Simulation summary

Crystal & Space group & Functional & Result \\
\hline
Sr4PbO5 & I4 & r²SCAN & mean phonon frequency ⟨ω⟩ for Sr atoms 141 cm^-1; mean phonon frequency ⟨ω⟩ for Pb atoms 77 cm^-1; mean phonon frequency ⟨ω⟩ for O atoms 290 cm^-1 \\
orthorhombic MgMoO$_4$ & Cmcm & r²SCAN & mean phonon frequency ⟨ω⟩ for Mg atoms 298 cm^-1; mean phonon frequency ⟨ω⟩ for Mo atoms 298 cm^-1; mean phonon frequency ⟨ω⟩ for O atoms 458 cm^-1 \\
orthorhombic MgZn$_2$CrN$_4$ & Pmn2$_1$ & r²SCAN & mean phonon frequency ⟨ω⟩ for Mg atoms 307 cm^-1; mean phonon frequency ⟨ω⟩ for Zn atoms 176 cm^-1; mean phonon frequency ⟨ω⟩ for Cr atoms 405 cm^-1; mean phonon frequency ⟨ω⟩ for N atoms 540 cm^-1 \\
La2CuN2F2 & I4/mmm & r²SCAN & mean phonon frequency ⟨ω⟩ for La atoms 127 cm^-1; mean phonon frequency ⟨ω⟩ for Cu atoms 199 cm^-1; mean phonon frequency ⟨ω⟩ for N atoms 374 cm^-1; mean phonon frequency ⟨ω⟩ for F atoms 235 cm^-1 \\
triclinic LaCuFeO$_4$(O$_2$) & P1 & r²SCAN+U & mean phonon frequency ⟨ω⟩ for La atoms 128 cm^-1; mean phonon frequency ⟨ω⟩ for Cu atoms 256 cm^-1; mean phonon frequency ⟨ω⟩ for Fe atoms 252 cm^-1; mean phonon frequency ⟨ω⟩ for O atoms 399 cm^-1 \\
tetragonal LiNi$_2$P$_2$ & I4/mmm & r²SCAN & mean phonon frequency ⟨ω⟩ for Li atoms 227 cm^-1; mean phonon frequency ⟨ω⟩ for Ni atoms 188 cm^-1; mean phonon frequency ⟨ω⟩ for P atoms 320 cm^-1 \\
cubic ordered Cd$_{0.25}$Zn$_{0.75}$Se & P$\bar{4}$3m & r²SCAN & mean phonon frequency ⟨ω⟩ for Cd atoms 106 cm^-1; mean phonon frequency ⟨ω⟩ for Zn atoms 141 cm^-1; mean phonon frequency ⟨ω⟩ for Se atoms 157 cm^-1 \\
tetragonal CsYSe$_4$ & P4/nbm & r²SCAN+rVV10 & mean phonon frequency ⟨ω⟩ for Cs atoms 59 cm^-1; mean phonon frequency ⟨ω⟩ for Y atoms 145 cm^-1; mean phonon frequency ⟨ω⟩ for Se atoms 137 cm^-1 \\
w-BN & - & r²SCAN & mean phonon frequency ⟨ω⟩ for B atoms 878 cm^-1; mean phonon frequency ⟨ω⟩ for N atoms 829 cm^-1 \\
monoclinic SiC$_2$N$_6$H$_{12}$F$_6$ & C2/m & r²SCAN+rVV10 & mean phonon frequency ⟨ω⟩ for Si atoms 556 cm^-1; mean phonon frequency ⟨ω⟩ for C atoms 1013 cm^-1; mean phonon frequency ⟨ω⟩ for N atoms 661 cm^-1; mean phonon frequency ⟨ω⟩ for H atoms 1730 cm^-1; mean phonon frequency ⟨ω⟩ for F atoms 341 cm^-1 \\
GaCrSe3 & Pnma & r²SCAN & mean phonon frequency ⟨ω⟩ for Ga atoms 180 cm^-1; mean phonon frequency ⟨ω⟩ for Cr atoms 219 cm^-1; mean phonon frequency ⟨ω⟩ for Se atoms 155 cm^-1 \\
monoclinic Sr$_2$Ru$_3$O$_8$ & C2/m & r²SCAN & mean phonon frequency ⟨ω⟩ for Sr atoms 142 cm^-1; mean phonon frequency ⟨ω⟩ for Ru atoms 242 cm^-1; mean phonon frequency ⟨ω⟩ for O atoms 425 cm^-1 \\
calcite-type VBO$_3$ & - & r²SCAN+U & mean phonon frequency ⟨ω⟩ for V atoms 299 cm^-1; mean phonon frequency ⟨ω⟩ for B atoms 886 cm^-1; mean phonon frequency ⟨ω⟩ for O atoms 533 cm^-1 \\
hexagonal Ca$_2$Mg$_2$CuP$_3$ & P6$_3$/mmc & r²SCAN & mean phonon frequency ⟨ω⟩ for Ca atoms 173 cm^-1; mean phonon frequency ⟨ω⟩ for Mg atoms 266 cm^-1; mean phonon frequency ⟨ω⟩ for Cu atoms 130 cm^-1; mean phonon frequency ⟨ω⟩ for P atoms 249 cm^-1 \\
monoclinic YAsP$_4$ & P2$_1$/m & r²SCAN & mean phonon frequency ⟨ω⟩ for Y atoms 141 cm^-1; mean phonon frequency ⟨ω⟩ for As atoms 164 cm^-1; mean phonon frequency ⟨ω⟩ for P atoms 305 cm^-1 \\
tetragonal Ag$_6$TaNbS$_8$ & P$\bar{4}$m2 & r²SCAN+rVV10 & mean phonon frequency ⟨ω⟩ for Ag atoms 83 cm^-1; mean phonon frequency ⟨ω⟩ for Ta atoms 151 cm^-1; mean phonon frequency ⟨ω⟩ for Nb atoms 220 cm^-1; mean phonon frequency ⟨ω⟩ for S atoms 264 cm^-1 \\
orthorhombic ZnNiPtO$_4$ & Imma & r²SCAN+U & mean phonon frequency ⟨ω⟩ for Zn atoms 179 cm^-1; mean phonon frequency ⟨ω⟩ for Ni atoms 240 cm^-1; mean phonon frequency ⟨ω⟩ for Pt atoms 206 cm^-1; mean phonon frequency ⟨ω⟩ for O atoms 492 cm^-1 \\
monoclinic BSF & P2$_1$/m & r²SCAN+rVV10 & mean phonon frequency ⟨ω⟩ for B atoms 684 cm^-1; mean phonon frequency ⟨ω⟩ for S atoms 312 cm^-1; mean phonon frequency ⟨ω⟩ for F atoms 340 cm^-1 \\
monoclinic MgBe$_2$Te$_3$ & Cc & r²SCAN+rVV10 & mean phonon frequency ⟨ω⟩ for Mg atoms 244 cm^-1; mean phonon frequency ⟨ω⟩ for Be atoms 411 cm^-1; mean phonon frequency ⟨ω⟩ for Te atoms 110 cm^-1 \\
monoclinic ordered Cs$_{0.5}$Li$_{0.5}$Cl & C2/c & r²SCAN+rVV10 & mean phonon frequency ⟨ω⟩ for Cs atoms 54 cm^-1; mean phonon frequency ⟨ω⟩ for Li atoms 357 cm^-1; mean phonon frequency ⟨ω⟩ for Cl atoms 130 cm^-1 \\
Er$_2$MgSe$_4$ spinel & - & r²SCAN+rVV10 & mean phonon frequency ⟨ω⟩ for Er atoms 103 cm^-1; mean phonon frequency ⟨ω⟩ for Mg atoms 231 cm^-1; mean phonon frequency ⟨ω⟩ for Se atoms 141 cm^-1 \\
double perovskite Ba2NiMoO6 & Fm-3m & r²SCAN+U & mean phonon frequency ⟨ω⟩ for Ba atoms 113 cm^-1; mean phonon frequency ⟨ω⟩ for Ni atoms 199 cm^-1; mean phonon frequency ⟨ω⟩ for Mo atoms 275 cm^-1; mean phonon frequency ⟨ω⟩ for O atoms 404 cm^-1 \\
rhombohedral Li$_4$Ta$_3$NbO$_{12}$ & R3 & r²SCAN & mean phonon frequency ⟨ω⟩ for Li atoms 335 cm^-1; mean phonon frequency ⟨ω⟩ for Ta atoms 177 cm^-1; mean phonon frequency ⟨ω⟩ for Nb atoms 252 cm^-1; mean phonon frequency ⟨ω⟩ for O atoms 446 cm^-1 \\
ZnAl2Te4 & I-4 & r²SCAN+rVV10 & mean phonon frequency ⟨ω⟩ for Zn atoms 135 cm^-1; mean phonon frequency ⟨ω⟩ for Al atoms 282 cm^-1; mean phonon frequency ⟨ω⟩ for Te atoms 106 cm^-1 \\
rhombohedral CoAuS$_2$ & R$\bar{3}$m & r²SCAN & mean phonon frequency ⟨ω⟩ for Co atoms 271 cm^-1; mean phonon frequency ⟨ω⟩ for Au atoms 76 cm^-1; mean phonon frequency ⟨ω⟩ for S atoms 336 cm^-1 \\
KNO3 & R3m & r²SCAN & mean phonon frequency ⟨ω⟩ for K atoms 122 cm^-1; mean phonon frequency ⟨ω⟩ for N atoms 933 cm^-1; mean phonon frequency ⟨ω⟩ for O atoms 450 cm^-1 \\
Hf2N2Se & P-3m1 & r²SCAN & mean phonon frequency ⟨ω⟩ for Hf atoms 151 cm^-1; mean phonon frequency ⟨ω⟩ for N atoms 551 cm^-1; mean phonon frequency ⟨ω⟩ for Se atoms 148 cm^-1 \\
BiSb7Te12 & C2/m & r²SCAN+rVV10 & mean phonon frequency ⟨ω⟩ for Bi atoms 67 cm^-1; mean phonon frequency ⟨ω⟩ for Sb atoms 88 cm^-1; mean phonon frequency ⟨ω⟩ for Te atoms 88 cm^-1 \\
triclinic BaCu$_2$SnSeS$_3$ & P1 & r²SCAN+rVV10 & mean phonon frequency ⟨ω⟩ for Ba atoms 83 cm^-1; mean phonon frequency ⟨ω⟩ for Cu atoms 117 cm^-1; mean phonon frequency ⟨ω⟩ for Sn atoms 142 cm^-1; mean phonon frequency ⟨ω⟩ for Se atoms 140 cm^-1; mean phonon frequency ⟨ω⟩ for S atoms 240 cm^-1 \\
tetragonal BaAl$_2$S$_4$ & I422 & r²SCAN+rVV10 & mean phonon frequency ⟨ω⟩ for Ba atoms 82 cm^-1; mean phonon frequency ⟨ω⟩ for Al atoms 337 cm^-1; mean phonon frequency ⟨ω⟩ for S atoms 245 cm^-1 \\
triclinic AgNb$_2$F$_{12}$ & P$\bar{1}$ & r²SCAN+rVV10 & mean phonon frequency ⟨ω⟩ for Ag atoms 148 cm^-1; mean phonon frequency ⟨ω⟩ for Nb atoms 261 cm^-1; mean phonon frequency ⟨ω⟩ for F atoms 303 cm^-1 \\
Ba4TeSeS2 & P2/m & r²SCAN+rVV10 & mean phonon frequency ⟨ω⟩ for Ba atoms 86 cm^-1; mean phonon frequency ⟨ω⟩ for Te atoms 94 cm^-1; mean phonon frequency ⟨ω⟩ for Se atoms 104 cm^-1; mean phonon frequency ⟨ω⟩ for S atoms 167 cm^-1 \\